First-principles data

crystal & symmetry & functional & result \\
\hline
KSrRu3As3 & P4/nmm & r2SCAN+rVV10 & magnetic moment 0.00 μB/atom \\
SrFeIrO5 & P-1 & PBEsol+U & high-frequency relative permittivity 11.9; ionic contribution to the dielectric constant 9.62; refractive index n 3.45; optical birefringence 0.635; reflectance R (hν < Eg) 0.303; αe 19.4 Å³ per formula unit \\
Ag24 Be1 O32 Si7 & R3, rhombohedral & DFT (r2SCAN) & bulk modulus K 111 GPa \\
Ca1 F6 Nb1 & C2, monoclinic & DFT (r2SCAN) & hole effective density of states (Nv) at 300 K 8.9e+20 cm⁻³ \\